Simulation summary

Q: What does GGA-PBEsol give for Ca4SO3 (space group Pm-3m) (remark: doubtful: the cell and its end members may not have kept one structure)?
A: The E_mix (ref. CaS and CaO, both Fm3̄m) is 248.8 meV atom⁻¹.